First-principles data

* Ti3TaTl2C2 in P3m1, no. 156: HISS+SOC unit cell volume 119.3 Å³, number of formula units Z 1, volume per atom 14.91 Å³
* Al6C3Te2S in C2, no. 5: PET-OMat-S (machine-learned potential) volume of the conventional unit cell 428.5 Å³, number of atoms in the cell 24, volume per atom 17.85 Å³
* Cs2PtBi2 in Cmcm, no. 63: DFT (PBEsol) cell volume V (20 atoms) 792.7 Å³
* Sr2GeTe2F2 in P-4m2, no. 115: PET-MAD-S 1.6 (machine-learned potential) unit-cell volume (Z = 1) 183.0 Å³, volume per atom 26.15 Å³